formula, symmetry, theory, width of the clear window above the lowest plasmon [eV], width of the hyperbolic range of photon energy [eV], chroma C*, lightness L*, redness a*, yellowness b*
Sr3La2O5, I4/mmm, DFT-r2SCAN, 0.68, 0.41, 55, 58, 20, 51